crystal	symmetry	system	theory	remark	result
orthorhombic KTlAg2I4	I222	-	r2SCAN shifted to the HSE06 gap + spin-orbit coupling	-	a-axis refractive index at 589 nm 2.44; b-axis refractive index at 589 nm 2.40; refractive index n in the crystallographic c direction at λ = 589 nm 2.25
cubic HfPdCu4	F-43m	-	r²SCAN	-	average Bader volume of Hf 13.2 Å³; average Bader volume of Pd 17.9 Å³; average Bader volume of Cu 12.2 Å³
rhombohedral YZr3Zn4	R-3m	-	r²SCAN	-	reflectivity for light of wavelength 450 nm 48 %; reflectivity for light of wavelength 550 nm 53 %; reflectivity for light of wavelength 633 nm 55 %; reflectivity for light of wavelength 650 nm 54 %
orthorhombic YScPtCu	Amm2	-	r²SCAN	-	resistivity × MFP, worst axis 22.7 ×10⁻¹⁶ Ω m²
orthorhombic Ca2Pd3Au4	Fmmm	-	r²SCAN	-	Pd 4d orbital occupancy per atom 9.5; mean energy of the filled palladium 4d states measured from the Fermi level -2.59 eV; Au 5d orbital occupancy per atom 9.8; mean energy of the filled gold 5d states measured from the Fermi level -4.26 eV
Rb2RhF6	P-3m1	(11-20) surface, 8.8 Å film	GGA-PBEsol	-	surface energy per unit area 0.3 J/m^2
tetragonal LaCuAl6	P4/mmm	-	r²SCAN	-	electron count per formula unit in the interstitial region 0.60
orthorhombic KCu2VS4	Ama2	-	r2SCAN+rVV10	-	D_calc 3.35 g/cm³; energy relative to competing phases -6 meV per atom; cohesive energy of the solid 4.26 eV per atom
α-Al2O3	R-3c	complex of zinc replacing aluminum and chlorine replacing oxygen	r²SCAN	-	ΔE relative to the closest pair (lowest found, q = 0, d = 3.22 Å) 0.53 eV; ΔE relative to the closest pair (lowest found, q = 0, d = 3.43 Å) 0.50 eV; ΔE relative to the closest pair (lowest found, q = 0, d = 3.56 Å) 0.57 eV; ΔE relative to the closest pair (lowest found, q = 0, d = 3.86 Å) 0.46 eV; ΔE relative to the closest pair (lowest found, q = 0, d = 4.16 Å) 0.61 eV; ΔE relative to the closest pair (lowest found, q = 0, d = 4.33 Å) 0.73 eV
tetragonal Y5PtS4	I4/mmm	-	r2SCAN+SOC	-	density of states N(E) averaged over approximately EF ± 0.2 eV 0.462 states/eV per atom
KNiRhBr6	P312	-	r2SCAN+U+rVV10	-	effective density of states at the valence band edge at 300 K 7.7e+20 per cm³; valence-band separation Ev1 − Ev2 within the VBM spin channel 0.02 eV; energy offset to the valence-band maximum of the other spin channel 0.01 eV
tetragonal Sr2Ca2Mg	I4/mmm	-	r²SCAN	-	density of states N(E) averaged over approximately EF ± 0.2 eV 1.069 states/eV per atom
rhombohedral Sc3VRu4	R-3m	-	r²SCAN	-	calculated energy band gap 0.0 eV
(0001)-oriented hexagonal CeGa2 surface	P6/mmm	Ce-terminated, with 2 Ga beneath and, on the other side, terminated by 2 Ga, with Ce beneath	r²SCAN	-	mean surface excess energy per unit area 1.36 J/m^2; mean tensile surface stress averaged over in-plane directions -0.4 N/m
monoclinic CaLuLiS3	C2/m	-	r²SCAN	without LO-TO splitting	highest optical phonon frequency at Γ 422 cm^-1
(001)-oriented cubic RuSeTe surface	P2_13	9.2-Å-thick slab	GGA-PBEsol	-	surface energy per unit area 1.1 J/m^2